Simulation summary

Crystal, Symmetry, Functional, Result
ordered YSe0.8S0.2, I4/mmm, DFT-r2SCAN, Y 4d partial density of states at the Fermi level per eV per Y atom 0.79; Se 4p partial density of states at the Fermi level per eV per Se atom 0.080; S 3p partial density of states at the Fermi level per eV per S atom 0.054
CeCrGe3, P63/mmc, DFT-r2SCAN, Ce 5d partial density of states at the Fermi level per eV per Ce atom 0.19; Ce 4f partial density of states at the Fermi level per eV per Ce atom 0.58; Cr 3d partial density of states at the Fermi level per eV per Cr atom 0.42; Ge 4s partial density of states at the Fermi level per eV per Ge atom 0.023; Ge 4p partial density of states at the Fermi level per eV per Ge atom 0.13
V8Al4C3N, P-3m1, DFT-r2SCAN, V 3d partial density of states at the Fermi level per eV per V atom 1.06; Al 3p partial density of states at the Fermi level per eV per Al atom 0.089; C 2p partial density of states at the Fermi level per eV per C atom 0.043; N 2p partial density of states at the Fermi level per eV per N atom 0.059
EuCoOSe, P63mc, DFT-r2SCAN, Eu 5d partial density of states at the Fermi level per eV per Eu atom 0.034; Eu 4f partial density of states at the Fermi level per eV per Eu atom 1.18; Co 3d partial density of states at the Fermi level per eV per Co atom 0.11; O 2p partial density of states at the Fermi level per eV per O atom 0.024; Se 4p partial density of states at the Fermi level per eV per Se atom 0.014
Ba6Au2Zn, Fmmm, r²SCAN+rVV10, Ba 5d partial density of states at the Fermi level per eV per Ba atom 1.01; Au 5d partial density of states at the Fermi level per eV per Au atom 0.067; Zn 3d partial density of states at the Fermi level per eV per Zn atom 0.008
ZrAl5, Cmmm, DFT-r2SCAN, Zr 4d partial density of states at the Fermi level per eV per Zr atom 1.01; Al 3p partial density of states at the Fermi level per eV per Al atom 0.29
MoIr2Al8, Immm, DFT-r2SCAN, Mo 4d partial density of states at the Fermi level per eV per Mo atom 0.25; Ir 5d partial density of states at the Fermi level per eV per Ir atom 0.11; Al 3p partial density of states at the Fermi level per eV per Al atom 0.080
Ca2LaCu2Zn2Si4, Immm, DFT-r2SCAN, Ca 3d partial density of states at the Fermi level per eV per Ca atom 0.31; La 5d partial density of states at the Fermi level per eV per La atom 0.81; La 4f partial density of states at the Fermi level per eV per La atom 0.043; Cu 3d partial density of states at the Fermi level per eV per Cu atom 0.081; Zn 3d partial density of states at the Fermi level per eV per Zn atom 0.010; Si 3p partial density of states at the Fermi level per eV per Si atom 0.28
Zn2Sn, Cmcm, DFT-r2SCAN, Zn 3d partial density of states at the Fermi level per eV per Zn atom 0.009; Sn 5s partial density of states at the Fermi level per eV per Sn atom 0.064; Sn 5p partial density of states at the Fermi level per eV per Sn atom 0.44
Sn4As6P, Cc, r²SCAN+rVV10, Sn 5s partial density of states at the Fermi level per eV per Sn atom 0.14; Sn 5p partial density of states at the Fermi level per eV per Sn atom 0.17; As 4s partial density of states at the Fermi level per eV per As atom 0.042; As 4p partial density of states at the Fermi level per eV per As atom 0.22; P 3p partial density of states at the Fermi level per eV per P atom 0.041
Ba3Mg2In4, C2/m, DFT-r2SCAN, Ba 5d partial density of states at the Fermi level per eV per Ba atom 0.68; In 5s partial density of states at the Fermi level per eV per In atom 0.022; In 5p partial density of states at the Fermi level per eV per In atom 0.85
ordered Hf0.8Ti0.2Ru, P4/mmm, DFT-r2SCAN, Hf 5d partial density of states at the Fermi level per eV per Hf atom 0.16; Ti 3d partial density of states at the Fermi level per eV per Ti atom 0.29; Ru 4d partial density of states at the Fermi level per eV per Ru atom 0.11
AgZn2, C2/m, DFT-r2SCAN, Ag 4d partial density of states at the Fermi level per eV per Ag atom 0.037; Zn 3d partial density of states at the Fermi level per eV per Zn atom 0.005
Rh5Zn4Ge, P4/mmm, DFT-r2SCAN, Rh 4d partial density of states at the Fermi level per eV per Rh atom 0.47; Zn 3d partial density of states at the Fermi level per eV per Zn atom 0.016; Ge 4s partial density of states at the Fermi level per eV per Ge atom 0.12; Ge 4p partial density of states at the Fermi level per eV per Ge atom 0.11
Mg8CuZn2, C2/m, DFT-r2SCAN, Cu 3d partial density of states at the Fermi level per eV per Cu atom 0.036; Zn 3d partial density of states at the Fermi level per eV per Zn atom 0.003
Sr2Ir4GaSn3, P-4m2, DFT-r2SCAN, Sr 4d partial density of states at the Fermi level per eV per Sr atom 0.32; Ir 5d partial density of states at the Fermi level per eV per Ir atom 0.41; Ga 4s partial density of states at the Fermi level per eV per Ga atom 0.072; Ga 4p partial density of states at the Fermi level per eV per Ga atom 0.38; Sn 5s partial density of states at the Fermi level per eV per Sn atom 0.065; Sn 5p partial density of states at the Fermi level per eV per Sn atom 0.30
CaCrGe3, P63/mmc, DFT-r2SCAN, Ca 3d partial density of states at the Fermi level per eV per Ca atom 0.023; Cr 3d partial density of states at the Fermi level per eV per Cr atom 0.16; Ge 4s partial density of states at the Fermi level per eV per Ge atom 0.001; Ge 4p partial density of states at the Fermi level per eV per Ge atom 0.051
GdFeSi, P4/nmm, DFT-r2SCAN, Gd 5d partial density of states at the Fermi level per eV per Gd atom 0.42; Gd 4f partial density of states at the Fermi level per eV per Gd atom 0.022; Fe 3d partial density of states at the Fermi level per eV per Fe atom 0.63; Si 3p partial density of states at the Fermi level per eV per Si atom 0.29
MgNi4Zn, F-43m, DFT-r2SCAN, Ni 3d partial density of states at the Fermi level per eV per Ni atom 1.09; Zn 3d partial density of states at the Fermi level per eV per Zn atom 0.006
Ca2Y3Te6, C2/m, r²SCAN+rVV10, Ca 3d partial density of states at the Fermi level per eV per Ca atom 0.23; Y 4d partial density of states at the Fermi level per eV per Y atom 0.70; Te 5s partial density of states at the Fermi level per eV per Te atom 0.002; Te 5p partial density of states at the Fermi level per eV per Te atom 0.043
CaCoC2, Amm2, DFT-r2SCAN, Ca 3d partial density of states at the Fermi level per eV per Ca atom 0.049; Co 3d partial density of states at the Fermi level per eV per Co atom 0.30; C 2p partial density of states at the Fermi level per eV per C atom 0.050
Hf4C3, R-3m, DFT-r2SCAN, Hf 5d partial density of states at the Fermi level per eV per Hf atom 0.50; C 2p partial density of states at the Fermi level per eV per C atom 0.092
Sr2YMn3O8, P4/mmm, r²SCAN+U, Sr 4d partial density of states at the Fermi level per eV per Sr atom 0.002; Y 4d partial density of states at the Fermi level per eV per Y atom 0.010; Mn 3d partial density of states at the Fermi level per eV per Mn atom 0.26; O 2p partial density of states at the Fermi level per eV per O atom 0.062
Co4Rh3Ir2, C2/m, DFT-r2SCAN, Co 3d partial density of states at the Fermi level per eV per Co atom 0.73; Rh 4d partial density of states at the Fermi level per eV per Rh atom 0.63; Ir 5d partial density of states at the Fermi level per eV per Ir atom 0.76
LaRh2IrB, P4/mmm, DFT-r2SCAN, La 5d partial density of states at the Fermi level per eV per La atom 0.085; La 4f partial density of states at the Fermi level per eV per La atom 0.010; Rh 4d partial density of states at the Fermi level per eV per Rh atom 0.99; Ir 5d partial density of states at the Fermi level per eV per Ir atom 0.81; B 2p partial density of states at the Fermi level per eV per B atom 0.048
La2AgSn8, P4/mmm, DFT-r2SCAN, La 5d partial density of states at the Fermi level per eV per La atom 0.46; La 4f partial density of states at the Fermi level per eV per La atom 0.16; Ag 4d partial density of states at the Fermi level per eV per Ag atom 0.086; Sn 5s partial density of states at the Fermi level per eV per Sn atom 0.076; Sn 5p partial density of states at the Fermi level per eV per Sn atom 0.39
ScTi5Ga3, P63/mcm, DFT-r2SCAN, Sc 3d partial density of states at the Fermi level per eV per Sc atom 0.59; Ti 3d partial density of states at the Fermi level per eV per Ti atom 1.09; Ga 4s partial density of states at the Fermi level per eV per Ga atom 0.012; Ga 4p partial density of states at the Fermi level per eV per Ga atom 0.12
Ba6As2NSe, P21/c, r²SCAN+rVV10, Ba 5d partial density of states at the Fermi level per eV per Ba atom 0.30; As 4s partial density of states at the Fermi level per eV per As atom 0.013; As 4p partial density of states at the Fermi level per eV per As atom 0.087; N 2p partial density of states at the Fermi level per eV per N atom 0.043; Se 4p partial density of states at the Fermi level per eV per Se atom 0.043
Zr2Pd9Ga, P4/mmm, DFT-r2SCAN, Zr 4d partial density of states at the Fermi level per eV per Zr atom 0.31; Pd 4d partial density of states at the Fermi level per eV per Pd atom 0.079; Ga 4s partial density of states at the Fermi level per eV per Ga atom 0.047; Ga 4p partial density of states at the Fermi level per eV per Ga atom 0.19
LaCo4Ga6, P-6m2, DFT-r2SCAN, La 5d partial density of states at the Fermi level per eV per La atom 0.46; La 4f partial density of states at the Fermi level per eV per La atom 0.11; Co 3d partial density of states at the Fermi level per eV per Co atom 1.00; Ga 4s partial density of states at the Fermi level per eV per Ga atom 0.045; Ga 4p partial density of states at the Fermi level per eV per Ga atom 0.26
Zr2CuGa3, Fmmm, DFT-r2SCAN, Zr 4d partial density of states at the Fermi level per eV per Zr atom 0.69; Cu 3d partial density of states at the Fermi level per eV per Cu atom 0.13; Ga 4s partial density of states at the Fermi level per eV per Ga atom 0.010; Ga 4p partial density of states at the Fermi level per eV per Ga atom 0.14
Ba5Ag2, C2/c, DFT-r2SCAN, Ba 5d partial density of states at the Fermi level per eV per Ba atom 1.11; Ag 4d partial density of states at the Fermi level per eV per Ag atom 0.022